Computed values

Calculations on Ti3TaC4 (Cmmm) with r²SCAN yield a distance to the convex hull of 3 meV/atom, an atomisation energy per atom of 7.52 eV per atom, a DOS at the Fermi level of 0.21 per eV per atom, a bare Sommerfeld coefficient of 4.00 mJ/(mol K²), a density of 7.44 g cm⁻³ and a formation enthalpy with spin-orbit coupling of -0.961 eV per atom.
Calculations on La4Ni2Sn5 (C2/m) with r²SCAN yield a distance to the convex hull of 0.0 meV/atom, an atomisation energy per atom of 4.53 eV per atom, a DOS at the Fermi level of 0.53 per eV per atom, a bare Sommerfeld coefficient of 13.9 mJ/(mol K²), a density of 7.29 g cm⁻³ and a formation enthalpy with spin-orbit coupling of -0.779 eV per atom.